Within DFT (r2SCAN), Fe2Ir5 (space group Immm, #71) (remark: not the ground state) is found to have a total spin moment of 5.59 μB/formula unit.
Within DFT (r2SCAN), Y2Mg2N3Cl (space group R-3m, #166) is found to have a total spin moment of 0.00 μB/formula unit.
C30H26CuN4O4 (space group P-1, #2) was studied in r²SCAN+rVV10, where its total spin moment equals 1.00 μB/formula unit.
Within r²SCAN+rVV10, LiCa3SiCl3 (space group Pm-3m) is found to have a total spin moment of 0.00 μB/formula unit.
Within DFT (r2SCAN), CeNi4B (space group P6/mmm) is found to have a total spin moment of 0.00 μB/formula unit.
Tl2PuO4 (space group Pbam, #55) was studied in DFT (r2SCAN) (remark: the magnetic order is undecided), where its total spin moment equals 2.00 μB/formula unit.
PtCoPd6 (space group R-3m, #166) was studied in WC (remark: another spin order may be lower), where its total spin moment equals 3.02 μB/formula unit.
Cu2ZrO4 (space group I41/a, #88) was studied in DFT (r2SCAN), where its total spin moment equals 0.00 μB/formula unit.